Calculated properties

Compound  Symmetry  Case  Method  Remark  Result
Ca2PtGe2  C2/m  -  r2SCAN  metallic, and in good metals electrons carry most of the heat  Pugh ratio (K/G) 1.73; longitudinal elastic wave velocity (vl) 4.46 km/s; transverse elastic wave velocity vt 2.55 km/s; average elastic wave velocity vm 2.83 km/s; T_Debye 302 K; minimum phonon thermal conductivity 0.68 W/mK
monoclinic Sn2Hg3Rb2S8  P2_1/c  -  r2SCAN+rVV10  -  EFG Vzz (Rb) 1.86 ×10²¹ V/m²; EFG asymmetry (Rb) 0.39; Rb quadrupolar coupling constant CQ (absolute value) 6.01 MHz; highest ν_NQR(Rb) 3.08 MHz; EFG Vzz (Sn) -7.19 ×10²¹ V/m²; EFG asymmetry (Sn) 0.86
tetragonal ordered Hf2.5Ti0.5In2  P4/mmm  -  r2SCAN  -  intraband plasma frequency 3.98 eV; Fermi velocity vF (rms) 4.07 ×10⁵ m/s; ρλ 14.2 ×10⁻¹⁶ Ω m²; plasma frequency along the direction where it is lowest 1.79 eV; max. plasma freq. 4.71 eV; electrical resistivity times electron mean free path (ρ·λ) for transport along the best axis 10.2 ×10⁻¹⁶ Ω m²
InHf2ZrS6  R-3  -  r2SCAN+rVV10  -  E_f -1.6 eV atom⁻¹
amorphous Zn0.9Mg0.1O1 on GaN  -  -  dielectric-dependent PBE0  a learned potential made the glass  calculated Eg (insulator) 3.063 eV
hexagonal Co3Zr2Ge  P6_3/mmc  -  r2SCAN  -  Fermi-level DOS projected onto Zr 4d orbitals (per eV per Zr atom) 0.60; Fermi-level DOS projected onto Co 3d orbitals (per eV per Co atom) 0.85; Fermi-level DOS projected onto Ge 4s orbitals (per eV per Ge atom) 0.017; Fermi-level DOS projected onto Ge 4p orbitals (per eV per Ge atom) 0.29
monoclinic InTl3Na2Br6  C2/m  -  r2SCAN+rVV10  -  cell volume per atom 32 A^3/atom
tetragonal Sn3PtBa  I4mm  -  r2SCAN  -  max. phonon frequency 178 cm⁻¹; phonon band centre 103 cm⁻¹; Debye characteristic temperature from the first moment of the phonon spectrum 198 K; widest phononic band gap 0 cm⁻¹; ZPE 19.2 meV/atom; specific heat at constant volume at 298 K 0.177 J/(g K)
a-TeO2-Li2O-TiO2 (molar ratio 80:15:5)  -  -  r2SCAN+rVV10  a learned potential made the glass; this method failed its lab check; its conductivities tend to be low  vibrational thermal conductivity at 600 K in the Allen–Feldman model 0.607 W/mK
rhombohedral FeCr3Mo2  R-3m  uniaxially strained by -3% along [11-20]  PBEsol  -  cell volume per atom 12 A^3/atom
monoclinic Ga2Zn2Mg7  C2/m  -  r2SCAN  -  volumetric mass density 3.41 g cm⁻³
O1-NiO2  P-3m1  V on Ni's site  r2SCAN+rVV10 with HSE06 band edges  further charges may be stable  trap level Et − Ev (+/0) 1.63 eV; trap depth Ec − Et (+/0) 0.85 eV